DFT results

[a search for surface states (r2SCAN)] Ag2Al6AsP3S4 (Pmc21): calculated extent of unoccupied surface states into the band gap = 0.00 eV, calculated intrusion of filled surface bands into the bulk gap = 0.06 eV, calculated total extent of surface states into the band gap = 0.06 eV
[a search for surface states (r2SCAN)] karrooite (magnesium dititanate) (Cmcm, No. 63) (remark: may differ on a face or cut of like energy): calculated extent of unoccupied surface states into the band gap = 0.00 eV, calculated intrusion of filled surface bands into the bulk gap = 0.33 eV, calculated total extent of surface states into the band gap = 0.33 eV